Calculated properties

formula & space group & system & theory & relative weight of the four-phonon channel in the scattering of phonons that carry heat, from MLIP-based Boltzmann transport at room temperature [%] & MFP below which phonons contribute 50% of κ_lat at room temperature (ML potential, BTE) [nm] & lattice contribution to the a-axis thermal conductivity at room temperature (MLFF + BTE) [W m⁻¹ K⁻¹] & κph,b (300 K, MLIP + BTE) [W m⁻¹ K⁻¹] & κph ∥ c (300 K, BTE, ML potential) [W m⁻¹ K⁻¹] \\
\hline
Ca2LaTaO6 & P21 & temperature: 300 & Boltzmann equation in PET-MAD, on a structure that the potential relaxed and DFT didn't & 13.9 & 14.5 & 1.87 & 1.57 & 1.70 \\